Computed values

## kieserite-type ZnSeO4·H2O, (0 1 0) surface, 2 O termination above 2 H
r²SCAN results
γ_surf: 0.51 J/m²

## Ga3O3N (R-3m), (10-10) surface
r²SCAN+rVV10 results
γ_surf: 1.82 J/m²

## Ta4C3 (No. 221), (1 0 0) surface
r²SCAN results
γ_surf: 1.88 J/m²

## CaMoSiO5 (No. 15), (1 0 0) surface, O termination above O and CaMoSiO
r²SCAN+U results
γ_surf: 1.02 J/m²

## HfMoSi (Pnma), (210) surface
r²SCAN+rVV10 results
γ_surf: 2.58 J/m²

## Zr2PdGa3 (Cm), (11-2) surface
r²SCAN results
γ_surf: 1.52 J/m²

## MgSnZn2O4 (No. 8), (0 1 0) surface, 5.0 Å thick layer
r²SCAN results
γ_surf: 0.61 J/m²

## SrAl2Ge2 (No. 164), (20-21) surface
r²SCAN results
γ_surf: 0.75 J/m²

## LaZnPO (No. 129), (1 0 1) surface, P termination above ZnO
r²SCAN results
γ_surf: 0.90 J/m²

## Y3Ag3Si2Ge (No. 189), (10-10) surface, 18.1 Å thick layer
HSE results
remark: doubtful: it includes the strain energy of another functional's geometry
γ_surf: 1.54 J/m²

## Li3Be2(PO4)F4 (No. 82), (1 0 1) surface
r²SCAN results
γ_surf: 0.66 J/m²

## HfSe3 (P21/m), (001) surface
r²SCAN+rVV10 results
γ_surf: 0.17 J/m²

## trigonal zirconium molybdate (No. 163), (0001) surface, 3 O termination above 3 Mo
r²SCAN+rVV10 results
γ_surf: 0.26 J/m²

## Fe7Co (No. 123), (1 0 1) surface, half a layer of Fe termination above 2 Fe and FeCo
r²SCAN results
γ_surf: 2.75 J/m²

## NbMn2 Laves phase, (0001) surface
r²SCAN results
γ_surf: 2.60 J/m²

## TlInS2-III (P63/mmc), (10-10) surface
r²SCAN results
γ_surf: 0.32 J/m²

## wurtzite-stannite Cu2MgSiSe4, (0 1 0) surface, 2 Se termination above 2 Cu
r²SCAN results
γ_surf: 0.21 J/m²

## Dy3Ga2Sn3 (No. 189), (11-20) surface
r²SCAN results
γ_surf: 1.05 J/m²

## Zr6Ru5Pd (No. 71), (0 0 1) surface, 20.7 Å thick layer
GGA-PBEsol results
γ_surf: 2.16 J/m²

## Sc2Fe3Si (P63/mmc), (10-11) surface
r²SCAN results
γ_surf: 2.10 J/m²

## Ca6GaAl (No. 139), (1 0 0) surface, 10.5 Å thick layer
MACE-MPA-0 (machine-learned potential) results
γ_surf: 0.51 J/m²

## BaAg4As2 (No. 136), (0 0 1) surface, 10.7 Å thick layer
r²SCAN results
γ_surf: 0.72 J/m²

## CdSnSbP (No. 24), (0 1 3) surface
r²SCAN+rVV10 results
γ_surf: 0.59 J/m²

## Y6C2PSe3 (No. 12), (0 0 1) surface, half a layer of P termination above Y
r²SCAN results
γ_surf: 1.46 J/m²